HfV2N (P4/nmm, no. 129)
functional: r2SCAN+rVV10
cell volume (8 atoms): 103.0 Å³
volume per atom: 12.88 Å³

Cd5Se4Te (I4/mmm, no. 139)
functional: DFT-r2SCAN
cell volume: 481.2 Å³
number of formula units Z: 2
volume per atom: 24.06 Å³

Sc5C (R-3m, no. 166)
functional: DFT-HSE06
cell volume (hexagonal axes, Z = 3): 389.1 Å³

CdMg2O3 (P3m1, no. 156)
functional: r2SCAN+rVV10
cell volume: 78.77 Å³
number of atoms in the cell: 6

In3Ga3Se5Te (Cm, no. 8)
functional: r2SCAN+rVV10
cell volume: 670.9 Å³
number of atoms in the cell: 24
volume per atom: 27.96 Å³

alpha-Zr (P63/mmc)
functional: DFT-PBE
cell volume (2 atoms): 46.78 Å³

Mg3Sb2 (P-3m1)
functional: DFT-HSE06
cell volume: 130.7 Å³
number of formula units Z: 1

MgZnCd2Te4 (Pm, no. 6)
functional: PET-OMAD-S (machine-learned potential)
cell volume: 259.0 Å³
number of atoms in the cell: 8

KAgCuO4 (C2/m, no. 12)
functional: DFT-r2SCAN
cell volume: 225.1 Å³
number of formula units Z: 2

Zr3TiNi12 (P-6m2)
functional: DFT-r2SCAN
cell volume (16 atoms): 199.4 Å³
volume per atom: 12.46 Å³

Al5PAs3Sb (Imm2, no. 44)
functional: BLYP
cell volume (20 atoms): 503.5 Å³

CaAlSi2 (P-3m1, no. 164)
functional: DFT-r2SCAN
cell volume (8 atoms): 168.6 Å³

Hg4ZnS5 (I-4m2, no. 119)
functional: DFT-PBE
cell volume: 510.2 Å³
number of atoms in the cell: 20
volume per atom: 25.51 Å³

Ta2Ir (I4/mmm, no. 139)
functional: DFT-PBEsol
cell volume: 99.05 Å³
number of formula units Z: 2
volume per atom: 16.51 Å³

Ba2UO2I2F4 (I4/mmm, no. 139)
functional: DFT-r2SCAN
cell volume: 513.9 Å³
number of formula units Z: 2

Hf2CN4 (P-3m1)
functional: r2SCAN+D3(BJ)-ATM
cell volume: 85.55 Å³
number of atoms in the cell: 7

Rb8SeSTe2 (P2/m)
functional: DFT-HSE06
cell volume: 560.8 Å³
number of formula units Z: 1

ZrTa3Si2 (Pmc21, no. 26)
functional: DFT-PBE
cell volume (Z = 2): 203.3 Å³

Rb4Au2BiSb (Amm2, no. 38)
functional: r2SCAN+rVV10
cell volume (Z = 2): 597.6 Å³

Hg3MgSe2Te2 (R3m, no. 160)
functional: PET-MAD-S 1.6 (machine-learned potential)
cell volume (hexagonal axes): 764.6 Å³
number of formula units Z: 3

CaMo3Se4 (P-1, no. 2)
functional: DFT-r2SCAN
cell volume (16 atoms): 365.3 Å³

Cd4SSe3 (Pmm2, no. 25)
functional: DFT-PBEsol
cell volume: 217.8 Å³
number of formula units Z: 1

GePb3C3Sn (R3m)
functional: OFR2
cell volume (hexagonal axes, Z = 3): 497.1 Å³
volume per atom: 20.71 Å³

Al2TaNbO8 (P-1, no. 2)
functional: MACE-MPA-0 (machine-learned potential)
cell volume (24 atoms): 249.8 Å³

TaAu3Zn2 (P4/mmm)
functional: r2SCAN+SOC
cell volume (6 atoms): 96.67 Å³

CdZnSe2 (R3m, no. 160)
functional: SevenNet-l3i5 (machine-learned potential)
cell volume (hexagonal axes): 320.8 Å³
number of atoms in the cell: 12
volume per atom: 26.73 Å³

Sn9Si2C (P3m1)
functional: DFT-r2SCAN
cell volume: 350.3 Å³
number of formula units Z: 1

SrZn2AlSi (Imm2, no. 44)
functional: r2SCAN+rVV10
cell volume (10 atoms): 193.3 Å³
volume per atom: 19.33 Å³

MgZnO2 (Cm, no. 8)
functional: MACE-MPA-0 (machine-learned potential)
cell volume: 196.0 Å³
number of formula units Z: 4

sodium silicide (C2/c, no. 15)
functional: DFT-PBEsol
cell volume (32 atoms): 736.2 Å³

ScW8N (P4/nmm, no. 129)
functional: DFT-r2SCAN
cell volume (20 atoms): 301.6 Å³

YP12I3 (P-1, no. 2)
functional: r2SCAN+rVV10
cell volume: 1624 Å³
number of atoms in the cell: 64